Simulation summary

[r2SCAN + SOC] CaMg2N2 in P-3m1, holes: Seebeck coefficient at 900 K and a carrier concentration of 1e+18 cm⁻³ = 812 μV/K, Seebeck coefficient at 900 K and a carrier concentration of 1e+19 cm⁻³ = 613 μV/K, Seebeck coefficient at 900 K and a carrier concentration of 1e+20 cm⁻³ = 416 μV/K, Seebeck coefficient at 900 K and a carrier concentration of 1e+21 cm⁻³ = 229 μV/K
[DFT-r2SCAN] Cs₃VO₁₀S₂ in P2/c: vanadium electric field gradient (Vzz) = 5.21 ×10²¹ V/m², (Vxx − Vyy)/Vzz at the V site = 0.69, magnitude of the V quadrupole coupling constant = 6.55 MHz, max. NQR freq. (V) = 1.33 MHz
[r2SCAN+rVV10] SbF₃ in Pnma: hole effective mass along the b axis = 5.0 m_e, effective hole mass along the crystallographic c axis = 6.1 m_e, hole effective mass along the a axis = 9.7 m_e
[TM] MnFeSe2 in P-4m2, -1.5% uniaxial strain along [001]: calculated bandgap = 0.00 eV